DFT results

compound & symmetry & theory & result \\
\hline
Al$_4$BAs$_3$Sb$_2$ & Cm & r2SCAN & cell volume V 463.7 Å³; number of formula units Z 2; volume per atom 23.18 Å³ \\
InOI & Pmmn & r2SCAN & unit-cell volume (6 atoms) 150.6 Å³ \\